CuAu-ordered AlCuS<sub>2</sub>, S-site vacancy (V<sub>S</sub>); r²SCAN with HSE06 band edges; emission width at 300 K (hole capture at charge -1): 0.31 eV
AgAl(SeO4)2 in C2/m; r²SCAN with spin–orbit coupling; valence spin splitting: 0.00 meV; valence spin splitting coefficient α: 0.00 eV Å; conduction spin splitting: 0.00 meV; conduction spin splitting coefficient α: 0.00 eV Å
CoPtIrO6 in P-31c; r²SCAN+U; calculated band gap with spin-orbit coupling: 0.00 eV
tetragonal InBa<sub>3</sub>Se<sub>4</sub>Br in #140, F replacing Se (F<sub>Se</sub>); r²SCAN+rVV10 with HSE06 band edges (remark: further charges may be stable); zero phonon line (hole capture at charge -1): 1.77 eV; relaxation energy (hole capture at charge -1): 0.83 eV; mean phonon energy (hole capture at charge -1): 17 meV; lower bound on the Huang Rhys factor (hole capture at charge -1): 48.4; classical barrier to nonradiative capture (hole capture at charge -1): 0.27 eV; emission peak if radiative (hole capture at charge -1): 0.95 eV
rhombohedral RbInSe<sub>2</sub>O<sub>8</sub> in #148; r2SCAN; field gradient Vzz (Rb): 4.89 ×10²¹ V/m²; field gradient's asymmetry (Rb): 0.00; quadrupole coupling size (Rb): 15.8 MHz; highest NQR line (Rb): 7.89 MHz; field gradient Vzz (In): -1.90 ×10²¹ V/m²; field gradient's asymmetry (In): 0.00
rhombohedral Pb<sub>5</sub>S<sub>2</sub>Se<sub>2</sub>Te in #160; PBEsol; formation energy: -0.51 eV per atom
tetragonal VYO<sub>4</sub> in #141, Mo replacing vanadium (Mo<sub>V</sub>); HSE06 (remark: further charges may be stable); emission width at 300 K (hole capture at charge 0): 0.81 eV
CoCuAl2 in P4/mmm; LDA; density of states within about 0.2 eV of the Fermi level: 0.507 states/eV per atom; mean Fermi velocity: 4.844 10⁵ m/s
triclinic NbLi<sub>8</sub>O<sub>6</sub> in #2; r²SCAN shifted to the HSE06 gap; calculated onset above band gap: 0.26 eV; onset of direct absorption at 10 per μm: 3.12 eV; direct absorption at 589 nm: 0.69 per μm; efficiency of an ideal solar cell 0.5 μm thick by direct absorption: 12.0 %
tetragonal CuCa<sub>2</sub>O<sub>2</sub>F<sub>2</sub> in #139; LDA; lowest optical phonon at the zone centre (negative if imaginary): -112.5 cm⁻¹
hexagonal Al<sub>3</sub>MnNi<sub>2</sub>Y<sub>3</sub> in #189, -1.5% biaxial strain in the (0001) plane; PBEsol+SOC; magnetic moment: 0.34 μB per atom
orthorhombic Ag<sub>2</sub>GeSiTe<sub>4</sub> in #42; r²SCAN with spin–orbit coupling (remark: The undoped crystal's own electrons and holes change the coefficient by 10 μV/K or more up to 10¹⁸ per cm³ at 300 K, up to 10¹⁹ at 600 K and up to 10²⁰ at 900 K, and the second set's often at heavier doping and lower temperature too. Those values, of which some even have their sign reversed, hang on the gap, and on giving electrons and holes the same relaxation time. r2SCAN usually makes a gap too narrow. HSE06 gives these bands a gap of 0.41 eV); undoped conductivity over relaxation time (a, 300 K): 0.25 ×10¹⁸ per Ω m s; undoped conductivity over relaxation time (a, 600 K): 1.8 ×10¹⁸ per Ω m s; undoped conductivity over relaxation time (a, 900 K): 4.9 ×10¹⁸ per Ω m s; undoped conductivity over relaxation time (b, 300 K): 0.078 ×10¹⁸ per Ω m s; undoped conductivity over relaxation time (b, 600 K): 0.56 ×10¹⁸ per Ω m s; undoped conductivity over relaxation time (b, 900 K): 1.7 ×10¹⁸ per Ω m s
Li6Gd2UN6 in P-31m; r2SCAN; electron effective mass: 3.40 electron masses
chalcopyrite AgInS2 in I-42d, N on S's site, in the growth that favours it most; r²SCAN with HSE06 band edges; formation energy with Fermi level in mid gap: 3.52 eV
phase III KNO<sub>3</sub>; r2SCAN; strongest Raman line: 138 cm-1; strongest Raman line percent of area: 57; strongest Raman line efficiency: 150 ×10⁻⁹ per cm per sr; total Raman efficiency: 260 ×10⁻⁹ per cm per sr; mean electronic permittivity: 2.17
Li2MgO2 in P-3m1; r2SCAN; magnetic moment: 0.00 μB per atom
crystalline Mo<sub>3</sub>ZrC<sub>4</sub>/a-HfSiO<sub>4</sub> gate stack; r2SCAN (remark: a learned potential made the glass; this method failed its lab check); effective work function: 4.360 eV
monoclinic Al<sub>5</sub>GaP<sub>5</sub>As in #8, +1% biaxial strain in the (001) plane; r2SCAN; lowest optical phonon at the zone centre (negative if imaginary): 89.84 cm⁻¹; mean electronic relative permittivity: 7.852; long-wavelength refractive index (mean over directions): 2.802
Se5S in C2, temperature: 600, bands: hse06, carriers: holes, doping: 19; phonons at Γ and the response to a field (r²SCAN+D4); static permittivity, as AMSET was given it: 9.3; polar phonon's effective energy: 17 meV
trigonal BiSnIn<sub>2</sub>Co in #156; PET-OMat-S (machine-learned potential); volume: 25.5 Å³ per atom
α-CaF<sub>2</sub>, vacancy–F complex (V<sub>Ca</sub>–F<sub>i</sub>); PBE0 (remark: the host may rearrange around v_Ca–F_i(+1)); transition level above valence band (+1/0): 1.26 eV
monoclinic AlAg<sub>4</sub>F<sub>7</sub> in #12; r2SCAN (remark: elastically unstable); elastic constant (C11): 64.0 GPa; elastic constant (C12): 62.0 GPa; elastic constant (C13): 45.7 GPa; elastic constant (C22): 144 GPa; elastic constant (C23): 68.2 GPa; elastic constant (C33): 64.8 GPa
spinel Cr<sub>2</sub>MnS<sub>4</sub>; BEEF-vdW; lattice constant a: 10.164 Å; vs experimental value: a = 10.129 Å (spinel)
(001)-oriented tetragonal Sc<sub>4</sub>O<sub>5</sub> surface in #87; RPBE; adsorption energy of H by RPBE: -0.44 eV